Calculated properties

orthorhombic C7H14Cl2O3 (space group Pmn2_1) by r2SCAN+rVV10 shifted to the HSE06 gap -> zero-frequency electronic refractive index 1.56, high-frequency relative permittivity 2.44, refractive index n (λ = 589 nm) 1.57, birefringence Δn at long wavelengths 0.068, optical birefringence at 589 nm 0.072, Abbe number 70